[PET-OMat-S (machine-learned potential)] Y2Ir4InGe3 (P-4m2): unit-cell volume = 188.4 Å³, number of formula units Z = 1
[r2SCAN+rVV10] Ti5WCo4 (P4/mmm): unit-cell volume = 133.9 Å³, number of atoms in the cell = 10, volume per atom = 13.39 Å³
[HSE03] MoAuSe4 (P2/m, no. 10): unit-cell volume = 140.1 Å³, number of atoms in the cell = 6, volume per atom = 23.34 Å³
[r2SCAN+U] BaNi(PO4)2 (P-3, no. 147): unit-cell volume (Z = 1) = 147.4 Å³, volume per atom = 12.28 Å³
[r²SCAN] Sr4AgPtPd6Al8 (I-42m): unit-cell volume = 810.7 Å³, number of atoms in the cell = 40, volume per atom = 20.27 Å³
[r²SCAN] Na(C2H5O2N)(NO3) (Cc): unit-cell volume = 589.2 Å³, number of formula units Z = 4, volume per atom = 9.820 Å³
[r²SCAN] Rh5Ru2O12 (P-1): unit-cell volume (Z = 2) = 406.6 Å³
[PBEsol] Ni3AgSb2Bi (Cm, no. 8): unit-cell volume (Z = 2) = 248.0 Å³
[vdW-DF3-opt2] Co2B (I4/mcm, no. 140): unit-cell volume = 102.6 Å³, number of atoms in the cell = 12, volume per atom = 8.550 Å³
[HSE06] V5CrRu4 (P4/mmm, no. 123): unit-cell volume (Z = 1) = 128.6 Å³
[PBEsol] TiNb5Ge3 (R3): unit-cell volume (hexagonal axes, 27 atoms) = 475.6 Å³, volume per atom = 17.62 Å³
[r²SCAN] Li4Zn2Si3 (I-4, no. 82): unit-cell volume = 520.9 Å³, number of atoms in the cell = 36, volume per atom = 14.47 Å³
[LDA] Ga2AlBN4 (Pm, no. 6): unit-cell volume = 75.55 Å³, number of atoms in the cell = 8
[r²SCAN] Ta2Se3 (C2/m, no. 12): unit-cell volume (20 atoms) = 411.8 Å³
[PBEsol] MgZrTeO6 (P312, no. 149): unit-cell volume = 108.7 Å³, number of atoms in the cell = 9, volume per atom = 12.07 Å³
[PBE] Hf2Zr2N3 (R3m): unit-cell volume (hexagonal axes, Z = 3) = 286.0 Å³, volume per atom = 13.62 Å³
[r²SCAN] B1 BaSe: unit-cell volume = 293.8 Å³, number of atoms in the cell = 8
[r²SCAN] Ca4NiIr3O14 (R-3m, no. 166): unit-cell volume (hexagonal axes, Z = 3) = 778.1 Å³
[r2SCAN+rVV10] Cu3GaTe4 (Pmn21, no. 31): unit-cell volume = 409.6 Å³, number of atoms in the cell = 16
[PBEsol] SrAgIn (Imm2, no. 44): unit-cell volume (12 atoms) = 317.7 Å³, volume per atom = 26.47 Å³
[HISS] TaMo5 (Cmmm, no. 65): unit-cell volume (12 atoms) = 188.5 Å³
[PET-MAD-S 1.6 (machine-learned potential)] D023 ZrAl3 (I4/mmm, no. 139): unit-cell volume = 276.8 Å³, number of formula units Z = 4
[PBEsol] ZrMo2B2 (I4/mmm, no. 139): unit-cell volume = 126.7 Å³, number of atoms in the cell = 10
[SevenNet-l3i5 (machine-learned potential)] V3As2 (P4/m, no. 83): unit-cell volume (Z = 4) = 293.8 Å³